Computed values

ordered Ta$_{1.5}$Nb$_{0.5}$O$_5$ in Cm, #8
functional: r²SCAN
shortest O–neighbor distance in the first coordination shell: 1.876 Å
maximum first-shell O–neighbour separation r$_{max}$: 2.208 Å